Calculated properties

Task: estimate the r2SCAN+rVV10 result for a vertical Bi2Te2S/HfS2 heterostructure of monolayers.
Answer: binding energy Eb 13.8 meV Å⁻², interlayer distance 3.50 Å and interfacial dipole shift -0.0958 eV

Q: What does r2SCAN+rVV10 give for a vertical HfSe3/MoS2 heterostructure of monolayers?
A: The binding energy Eb is 17.34 meV Å⁻², the interlayer distance is 3.478 Å and the interfacial dipole shift is -0.099 eV.

Q: What does r2SCAN+rVV10 give for a vertical SnSb2Te4/Sb2Te2Se heterostructure of monolayers?
A: The binding energy Eb is 15.64 meV Å⁻², the interlayer distance is 3.559 Å and the interfacial dipole shift is -0.099 eV.

Task: estimate the r2SCAN+rVV10 result for a vertical WSeTe/MoSeTe heterostructure of monolayers.
Answer: binding energy Eb 17.44 meV Å⁻², interlayer distance 3.959 Å and interfacial dipole shift -0.021 eV

Task: estimate the r2SCAN+rVV10 result for a vertical GaSe/PtSeTe heterostructure of monolayers.
Answer: binding energy Eb 12.79 meV Å⁻², interlayer distance 3.714 Å and interfacial dipole shift -0.01 eV

Q: What does r2SCAN+rVV10 give for a vertical BiTeBr/HfSeS heterostructure of monolayers?
A: The binding energy Eb is 10.9 meV Å⁻², the interlayer distance is 3.39 Å and the interfacial dipole shift is -0.0213 eV.

Task: estimate the r2SCAN+rVV10 result for a vertical ZrSeS/MoSTe heterostructure of monolayers (remark: unreliable, as it has next to no gap).
Answer: binding energy Eb 16.2 meV Å⁻² and interlayer distance 3.58 Å

Q: What does r2SCAN+rVV10 give for a vertical MgAl2S4/MoSi2N4 heterostructure of monolayers?
A: The binding energy Eb is 16.3 meV Å⁻² and the interlayer distance is 3.37 Å.

Q: What does r2SCAN+rVV10 give for a vertical BiTeI/Cu2WS4 heterostructure of monolayers?
A: The binding energy Eb is 10.60 meV Å⁻² and the interlayer distance is 3.454 Å.

Task: estimate the r2SCAN+rVV10 result for a vertical In2Se3-oct/SnS2 heterostructure of monolayers.
Answer: binding energy Eb 12.2 meV Å⁻², interlayer distance 3.46 Å and interfacial dipole shift 0.0341 eV

Task: estimate the r2SCAN+rVV10 result for a vertical MoTe2/PtSeTe heterostructure of monolayers.
Answer: binding energy Eb 15.65 meV Å⁻², interlayer distance 3.866 Å and interfacial dipole shift -0.062 eV

Task: estimate the r2SCAN+rVV10 result for PtTe2 on MoSi2N4.
Answer: binding energy Eb 16.6 meV Å⁻², interlayer distance 3.55 Å and interfacial dipole shift 0.195 eV

Task: estimate the r2SCAN+rVV10 result for a vertical HfSe3/HfSe2 heterostructure of monolayers.
Answer: binding energy Eb 15.09 meV Å⁻², interlayer distance 3.503 Å and interfacial dipole shift -0.063 eV

Q: What does r2SCAN+rVV10 give for a vertical TeO2/GaSe heterostructure of monolayers?
A: The binding energy Eb is 13.4 meV Å⁻², the interlayer distance is 3.20 Å and the interfacial dipole shift is -0.0261 eV.

Task: estimate the r2SCAN+rVV10 result for a vertical MoTeSe/MoTe2 heterostructure of monolayers.
Answer: binding energy Eb 17.42 meV Å⁻², interlayer distance 3.679 Å and interfacial dipole shift 0.107 eV

Task: estimate the r2SCAN+rVV10 result for a vertical HfSe2/MoSeS heterostructure of monolayers.
Answer: binding energy Eb 15.6 meV Å⁻², interlayer distance 3.41 Å and interfacial dipole shift -0.0132 eV